Computed values

Calculations on SnVO2 (P1) with r2SCAN+U+rVV10 yield a magnetic moment per formula unit of 0.25 μB.

Calculations on RhIrO4 (I41md) with r2SCAN (remark: the magnetic order is undecided) yield a magnetic moment per formula unit of 0.27 μB.

With PBEsol, we obtain for SrRuOsO6 (P312) (remark: doubtful) a magnetic moment per formula unit of 0.00 μB.

With r2SCAN, we obtain for KSrBi2O6 (R3) a magnetic moment per formula unit of 0.00 μB.

Calculations on chalcopyrite CuInS2 with HSE06 yield a magnetic moment per formula unit of 0.00 μB.

Calculations on BaCa4Sb3 (P-31m) with PBE yield a magnetic moment per formula unit of 0.00 μB.

Calculations on TiAu6Al (C2/m) with r2SCAN yield a magnetic moment per formula unit of 0.00 μB.

Calculations on cubic Laves phase TiCr2 with r2SCAN yield a magnetic moment per formula unit of 0.00 μB.

Calculations on RbFeMo2O8 (P-3m1) with vdW-DF-cx (remark: in its own antiferromagnetic order) yield a magnetic moment per formula unit of 0.00 μB.

Calculations on CsMo2F7 (P4/nbm) with r2SCAN yield a magnetic moment per formula unit of 0.00 μB.

With r2SCAN+rVV10, we obtain for KBa6SrBi3Te3 (R3) a magnetic moment per formula unit of 0.00 μB.

With HSE06, we obtain for Ag2ZnSiSe2S2 (C2) a magnetic moment per formula unit of 0.00 μB.

Calculations on MnPbO3 (R-3) with PBEsol+SOC yield a magnetic moment per formula unit of 0.00 μB.

With r2SCAN, we obtain for CoNiAl2 (P4/mmm) a magnetic moment per formula unit of 1.19 μB.

With HSEsol, we obtain for HgGa2P3H3Te (Cmc21) a magnetic moment per formula unit of 0.00 μB.

With r2SCAN, we obtain for CeHf3O8 (P-1) a magnetic moment per formula unit of 0.00 μB.

With PBEsol, we obtain for Co5NiAl2 (Amm2) (remark: another spin order may be lower) a magnetic moment per formula unit of 6.34 μB.

With PBEsol, we obtain for SmHf2Rh3 (P4/mmm) (remark: 4f moments left out) a magnetic moment per formula unit of 0.00 μB.

With r2SCAN+U, we obtain for PdWO4 (C2/c) a magnetic moment per formula unit of 0.00 μB.

With r2SCAN+rVV10, we obtain for La5Sb2Te2 (Cmce) a magnetic moment per formula unit of 0.98 μB.

With r2SCAN+rVV10, we obtain for CsCuZrTeSe2 (Cmcm) a magnetic moment per formula unit of 0.00 μB.

With r2SCAN+rVV10, we obtain for SrCd2Cl6 (Pbcn) a magnetic moment per formula unit of 0.00 μB.

Calculations on MgF2 (Cmce) with r2SCAN yield a magnetic moment per formula unit of 0.00 μB.

Calculations on TiIrO4 (Cmmm) with r2SCAN yield a magnetic moment per formula unit of 0.00 μB.